Compound	Space group	Case	Theory	Remark	Result
Pt2ZrIn	Pmmn	-	r2SCAN meta-GGA	-	electric field gradient Vzz at Zr -1.05 ×10²¹ V/m²; Zr-site field-gradient asymmetry parameter 0.53; Zr quadrupolar coupling constant CQ (absolute value) 4.45 MHz; max. NQR freq. (Zr) 1.27 MHz; electric field gradient Vzz at In -5.33 ×10²¹ V/m²; In-site field-gradient asymmetry parameter 0.18
Fm-3m LaS(100) on Pa-3 PtP2(100)	-	-	r2SCAN+rVV10	this method failed a lab check: work of separation	work of separation (WoS) 2.54 J m-2
FePtNi3	Imm2	-	PBEsol+DMFT	-	computed energy gap 0.00 eV
LaNiPdGa	P-3m1	-	r2SCAN meta-GGA	-	La 5d projected DOS at the Fermi level (states/eV per La atom) 0.60; La 4f projected DOS at the Fermi level (states/eV per La atom) 0.088; Ni 3d projected DOS at the Fermi level (states/eV per Ni atom) 0.45; Pd 4d projected DOS at the Fermi level (states/eV per Pd atom) 0.15; Ga 4s projected DOS at the Fermi level (states/eV per Ga atom) 0.040; Ga 4p projected DOS at the Fermi level (states/eV per Ga atom) 0.59
AgInGeTe4	I-4	-	r2SCAN+rVV10	-	n-type DOS effective mass 0.55 m_0; electron effective density of states (Nc) at 300 K 1e+19 per cm³; ΔE to next CB 0.42 eV; mh* 0.51 m_0; density-of-states mass md* for holes 1.3 m_0; valence-band effective DOS at 300 K 3.9e+19 per cm³
SrNiUSe3	Cmcm	-	r2SCAN meta-GGA	-	Ni–Se nearest-neighbor distance 2.41 angstrom; U–Se nearest-neighbor distance 2.83 angstrom; Sr–Se nearest-neighbor distance 3.10 angstrom
Rb4NaNi3F12	Im-3m	-	r2SCAN+U	-	average volume per atom 13.9 A^3/atom
Ru2IrGa3	P4/mmm	Mössbauer hyperfine parameters of 193Ir	r2SCAN meta-GGA	-	Ir Mössbauer isomer shift with respect to iridium metal -1.16 mm/s
Sr2GaN	Pnma	-	r2SCAN+rVV10	-	unscreened intraband plasma energy 1.54 eV; smallest principal value of unscreened ħω_p 1.39 eV; energy of the lowest plasmon mode 1.73 eV; energy width of the transparent range above the plasmon 0.00 eV; αs (opaque sample) 61 %; visible light transmittance of a 10 nm film 61 %
Au4In2AlSn3	P3m1	-	r2SCAN meta-GGA	-	unscreened intraband plasma energy 5.57 eV; smallest principal value of unscreened ħω_p 4.19 eV; energy of the lowest plasmon mode 12.51 eV; plasmonic quality factor −ε1/ε2 at 633 nm 0.71; αs (opaque sample) 24 %; visible light transmittance of a 10 nm film 16 %
ScRu2Al10	Cmcm	-	r2SCAN meta-GGA	-	Ru quadrupolar coupling constant CQ (absolute value) 18.3 MHz; max. NQR freq. (Ru) 5.27 MHz
chalcopyrite BeSiAs2	I-42d	-	r2SCAN meta-GGA	-	ε_inf 9.64; ε_ion 0.98; index of refraction (n) 3.10; Δn 0.017; sub-gap reflectivity R 0.263; electronic polarizability αe 13.4 Å³ per formula unit